Computed values

Within r²SCAN, trigonal Al9 Ca2 Co4 Si5 (P-3m1, no. 164) is found to have a density of 3.45 g/cm3, an energy relative to competing phases of 76 meV/atom, an atomization energy per atom of 4.29 eV per atom and a N(E_F) of 0.39 per eV per atom.
Within PBE, Gd6AlSb2 (P-62m) is found to have a highest magnetic moment on any atom of 7.41 μ_B, a net magnetization of 2.12 T, an absolute spin polarisation at the Fermi level of 70 % and an energy of the lowest non-ferromagnetic order relative to the ferromagnetic state of 46 meV per magnetic atom.